DFT results

With r2SCAN with spin–orbit coupling, we obtain for PtN2 (space group Pa-3, no. 205) a undoped conductivity over relaxation time (900 K) of 0.0013 ×10¹⁸ per Ω m s.